Computed values

Nd3CuSiS7 in P63, at 600 K / r2SCAN / lattice thermal conductivity: 1.4 W/m·K / lattice contribution to thermal conductivity in the isotopically pure limit: 1.4 W/m·K / lattice thermal conductivity at a crystallite size of 100 nm: 1.1 W/m·K / thermal diffusivity of the lattice: 0.74 mm²/s / volumetric heat capacity at constant volume: 1.86 MJ/(m³ K) / anharmonic phonon linewidth as a percentage of phonon frequency (weighted by heat capacity): 3.4
pilsenite (Bi4Te3) in R-3m, at T = 300 K / r2SCAN+rVV10 (remark: metallic, and in good metals electrons carry most of the heat; the lattice part leaves out scattering by electrons, so may be too high) / lattice thermal conductivity along the a axis: 2.0 W/m·K / lattice thermal conductivity κ_l in the b direction: 2.0 W/m·K
orthorhombic ZnScCrS4 in Imma, at T = 600 K / r2SCAN / lattice thermal conductivity: 5.4 W/m·K / lattice contribution to thermal conductivity in the isotopically pure limit: 5.4 W/m·K / lattice thermal conductivity at a crystallite size of 100 nm: 3.0 W/m·K / thermal diffusivity of the lattice: 2.6 mm²/s / volumetric heat capacity at constant volume: 2.09 MJ/(m³ K) / anharmonic phonon linewidth as a percentage of phonon frequency (weighted by heat capacity): 2.7
trigonal LaCuZnP2 in P3m1, at T = 300 K / r2SCAN / lattice thermal conductivity along the a axis: 6.9 W/m·K / lattice thermal conductivity κ_l in the b direction: 6.9 W/m·K / lattice thermal conductivity along the c axis: 3.0 W/m·K
tetragonal zinc indium telluride in I-4, at T = 600 K / r2SCAN+rVV10 / lattice thermal conductivity: 1.7 W/m·K / lattice contribution to thermal conductivity in the isotopically pure limit: 1.7 W/m·K / lattice thermal conductivity at a crystallite size of 100 nm: 1.2 W/m·K / thermal diffusivity of the lattice: 1.3 mm²/s / volumetric heat capacity at constant volume: 1.23 MJ/(m³ K) / anharmonic phonon linewidth as a percentage of phonon frequency (weighted by heat capacity): 2.6
12R-Cs2NaCrF6, at T = 300 K / r2SCAN+U / lattice thermal conductivity: 1.3 W/m·K / lattice contribution to thermal conductivity in the isotopically pure limit: 1.3 W/m·K / lattice thermal conductivity at a crystallite size of 100 nm: 1.0 W/m·K / thermal diffusivity of the lattice: 0.59 mm²/s / volumetric heat capacity at constant volume: 2.15 MJ/(m³ K) / anharmonic phonon linewidth as a percentage of phonon frequency (weighted by heat capacity): 4.9
orthorhombic K3Cu2O4 in Cmcm, at T = 600 K / r2SCAN / lattice thermal conductivity: 1.4 W/m·K / lattice contribution to thermal conductivity in the isotopically pure limit: 1.4 W/m·K / lattice thermal conductivity at a crystallite size of 100 nm: 1.3 W/m·K / thermal diffusivity of the lattice: 0.58 mm²/s / volumetric heat capacity at constant volume: 2.40 MJ/(m³ K) / anharmonic phonon linewidth as a percentage of phonon frequency (weighted by heat capacity): 6.9
rhombohedral Cu3NbSeS3 in R3m, at T = 300 K / r2SCAN / lattice thermal conductivity along the a axis: 4.5 W/m·K / lattice thermal conductivity κ_l in the b direction: 4.5 W/m·K / lattice thermal conductivity along the c axis: 5.1 W/m·K
stannite-type CZGeS, at T = 300 K / r2SCAN / lattice thermal conductivity along the a axis: 9.7 W/m·K / lattice thermal conductivity κ_l in the b direction: 9.7 W/m·K / lattice thermal conductivity along the c axis: 8.3 W/m·K
CuAlSiSe4 in I-4, at 600 K / r2SCAN / lattice thermal conductivity along the a axis: 2.6 W/m·K / lattice thermal conductivity κ_l in the b direction: 2.6 W/m·K / lattice thermal conductivity along the c axis: 3.4 W/m·K
alpha-AlF3 in R-3c, at 600 K / r2SCAN / lattice thermal conductivity along the a axis: 9.0 W/m·K / lattice thermal conductivity κ_l in the b direction: 9.0 W/m·K / lattice thermal conductivity along the c axis: 12 W/m·K
orthorhombic MgScRhO4 in Imma, at T = 600 K / r2SCAN / lattice thermal conductivity along the a axis: 15 W/m·K / lattice thermal conductivity κ_l in the b direction: 18 W/m·K / lattice thermal conductivity along the c axis: 14 W/m·K
Ruddlesden-Popper SrLa2Al2O7 in I4/mmm, at 300 K / r2SCAN / lattice thermal conductivity: 8.4 W/m·K / lattice contribution to thermal conductivity in the isotopically pure limit: 8.4 W/m·K / lattice thermal conductivity at a crystallite size of 100 nm: 6.0 W/m·K / thermal diffusivity of the lattice: 3.2 mm²/s / volumetric heat capacity at constant volume: 2.67 MJ/(m³ K) / anharmonic phonon linewidth as a percentage of phonon frequency (weighted by heat capacity): 2.2
Tl2MnSnTe4 in I-42m, at 300 K / r2SCAN+rVV10 / lattice thermal conductivity: 0.40 W/m·K / lattice contribution to thermal conductivity in the isotopically pure limit: 0.41 W/m·K / lattice thermal conductivity at a crystallite size of 100 nm: 0.35 W/m·K / thermal diffusivity of the lattice: 0.32 mm²/s / volumetric heat capacity at constant volume: 1.27 MJ/(m³ K) / anharmonic phonon linewidth as a percentage of phonon frequency (weighted by heat capacity): 7.6
orthorhombic Ba4FeTaO8 in Cmmm, at T = 300 K / r2SCAN+U / lattice thermal conductivity: 4.5 W/m·K / lattice contribution to thermal conductivity in the isotopically pure limit: 4.5 W/m·K / lattice thermal conductivity at a crystallite size of 100 nm: 3.0 W/m·K / thermal diffusivity of the lattice: 2.0 mm²/s / volumetric heat capacity at constant volume: 2.22 MJ/(m³ K) / anharmonic phonon linewidth as a percentage of phonon frequency (weighted by heat capacity): 2.6
BaAgScSe3 in Cmcm, at 300 K / r2SCAN+rVV10 / lattice thermal conductivity: 1.5 W/m·K / lattice contribution to thermal conductivity in the isotopically pure limit: 1.5 W/m·K / lattice thermal conductivity at a crystallite size of 100 nm: 1.2 W/m·K / thermal diffusivity of the lattice: 0.92 mm²/s / volumetric heat capacity at constant volume: 1.59 MJ/(m³ K) / anharmonic phonon linewidth as a percentage of phonon frequency (weighted by heat capacity): 3.7